{"compound": "CaIrFeGe₂", "space_group": "I4̄m2", "method": "DFT (r2SCAN)", "remark": "doubtful", "volume per atom [Å³/atom]": 18}
{"compound": "KCrP₂O₅S₂", "space_group": "C2", "method": "DFT (r2SCAN)", "volume per atom [Å³/atom]": 19}
{"compound": "GaAl₂N₃", "space_group": "Imm2", "system": "9 GPa", "method": "DFT-PBEsol", "volume per atom [Å³/atom]": 10}
{"compound": "Fe₂NiSi₃", "space_group": "Cmmm", "method": "DFT (r2SCAN)", "volume per atom [Å³/atom]": 11}